formula & symmetry & theory & remark & result \\
\hline
magnesium beryllium phosphide (MgBe2P2) & P-3m1 & r²SCAN+SOC & The undoped crystal's own electrons and holes change the coefficient by 10 μV/K or more up to 10¹⁸ per cm³ at 900 K, and the second set's often at heavier doping and lower temperature too. Those values hang on the gap, and on giving electrons and holes the same relaxation time. r2SCAN usually makes a gap too narrow. HSE06 gives these bands a gap of 1.26 eV & intrinsic a-axis thermopower at 600 K -122 μV K⁻¹; intrinsic a-axis thermopower at 900 K -63 μV K⁻¹; Seebeck coefficient S_c of the undoped material at 600 K -717 μV K⁻¹; Seebeck coefficient S_c of the undoped material at 900 K -517 μV K⁻¹ \\
hafnium ruthenium palladium antimonide (Hf2RuPdSb2) & I-42d & r²SCAN+SOC & The undoped crystal's own electrons and holes change the coefficient by 10 μV/K or more up to 10¹⁸ per cm³ at 900 K, and the second set's often at heavier doping and lower temperature too. Those values hang on the gap, and on giving electrons and holes the same relaxation time. HSE06 gives these bands a gap of 1.12 eV & S_undoped(600 K) 156 μV K⁻¹; S_undoped(900 K) 93 μV K⁻¹ \\
Cu2HgO4 & I41/a & HSE06+SOC & - & intrinsic a-axis thermopower at 900 K -758 μV K⁻¹; Seebeck coefficient S_c of the undoped material at 900 K -154 μV K⁻¹ \\
ordered BeSnAs1.5P0.5 & C2 & r²SCAN+SOC & The undoped crystal's own electrons and holes change the coefficient by 10 μV/K or more up to 10¹⁸ per cm³ at 900 K, and the second set's often at heavier doping and lower temperature too. Those values hang on the gap, and on giving electrons and holes the same relaxation time. r2SCAN usually makes a gap too narrow. HSE06 gives these bands a gap of 1.26 eV & Seebeck coefficient along the maximum-conductivity direction at zero doping and T = 600 K -60 μV K⁻¹; Seebeck coefficient along the maximum-conductivity direction at zero doping and T = 900 K -44 μV K⁻¹; zero-doping Seebeck coefficient at 600 K in the second most conductive principal direction -146 μV K⁻¹; zero-doping Seebeck coefficient at 900 K in the second most conductive principal direction -95 μV K⁻¹; thermoelectric power of the undoped crystal along its least conducting principal axis at 600 K 414 μV K⁻¹; thermoelectric power of the undoped crystal along its least conducting principal axis at 900 K 318 μV K⁻¹ \\
Ge2Sb2Se5 & P-3m1 & HSE06+SOC & - & S_undoped(300 K) -24 μV K⁻¹; S_undoped(600 K) 36 μV K⁻¹ \\
molybdenum telluride (MoTe2) & P-6m2 & r²SCAN+SOC & The undoped crystal's own electrons and holes change the coefficient by 10 μV/K or more up to 10¹⁹ per cm³ at 900 K, and the second set's often at heavier doping and lower temperature too. Those values hang on the gap, and on giving electrons and holes the same relaxation time. r2SCAN usually makes a gap too narrow. HSE06 gives these bands a gap of 1.17 eV & intrinsic a-axis thermopower at 600 K -150 μV K⁻¹; intrinsic a-axis thermopower at 900 K -57 μV K⁻¹ \\
barium nickel platinum oxide (Ba2NiPtO6) & P-3m1 & r²SCAN+U+SOC & The undoped crystal's own electrons and holes change the coefficient by 10 μV/K or more up to 10¹⁹ per cm³ at 900 K, and the second set's often at heavier doping and lower temperature too. Those values, of which some even have their sign reversed, hang on the gap, and on giving electrons and holes the same relaxation time. HSE06 gives these bands a gap of 2.47 eV; The holes are so heavy that they may hop rather than move in bands, which the calculation assumes & S_undoped(600 K) -818 μV K⁻¹; S_undoped(900 K) -586 μV K⁻¹ \\
Zn2GaO2N & Cmc2_1 & r²SCAN+SOC & - & intrinsic a-axis thermopower at 900 K -731 μV K⁻¹; Seebeck coefficient along b at zero doping and T = 900 K -742 μV K⁻¹; Seebeck coefficient S_c of the undoped material at 900 K -738 μV K⁻¹ \\
bismuth indium sulfide (BiInS) & C2/m & HSE06+SOC & - & S_undoped(300 K) -84 μV K⁻¹; S_undoped(600 K) -37 μV K⁻¹; S_undoped(900 K) -20 μV K⁻¹ \\
iridium phosphide (IrP2) & P2_1/c & HSE06+SOC & - & S_undoped(600 K) 420 μV K⁻¹; S_undoped(900 K) 322 μV K⁻¹ \\
Te2Se & P6_3mc & HSE06+SOC & - & S_undoped(300 K) -127 μV K⁻¹; S_undoped(600 K) -74 μV K⁻¹; S_undoped(900 K) -55 μV K⁻¹ \\
CuS2F & C222_1 & r²SCAN+SOC & The undoped crystal's own electrons and holes change the coefficient by 10 μV/K or more up to 10²¹ per cm³ at 300 K, up to 10²¹ at 600 K and up to 10²¹ at 900 K, and the second set's often at heavier doping and lower temperature too. Those values, of which some even have their sign reversed, hang on the overlap, and on giving electrons and holes the same relaxation time. r2SCAN can close a real gap. HSE06 gives these bands no gap & S_undoped(300 K) -4 μV K⁻¹; S_undoped(600 K) -8 μV K⁻¹; S_undoped(900 K) -12 μV K⁻¹ \\